PdAuO2 in P63/mmc by DFT (r2SCAN) -> D(EF) 0.33 per eV per atom
intermetallic YAuGa3 in No. 107 by DFT (r2SCAN) -> electric field gradient Vzz at Y 5.19 ×10²¹ V/m², Y-site field-gradient asymmetry parameter 0.00